When Mg4Pt3 [R-3m] is calculated with PBEsol, the volume of the conventional unit cell (hexagonal axes) is 362.3 Å³, the number of formula units Z is 3 and the volume per atom is 17.25 Å³.

We ran PBE+U on Ba2Y2Mn4O11 [Cmmm] and found that its unit-cell volume is 484.5 Å³ and its number of formula units Z is 2.

We ran PBEsol on RuPtCoAl3 [P4mm] and found that its unit-cell volume is 77.46 Å³, its number of atoms in the cell is 6 and its volume per atom is 12.91 Å³.

When MnNiCu2 [I4/mmm] is calculated with PBEsol, the unit-cell volume (8 atoms) is 91.48 Å³.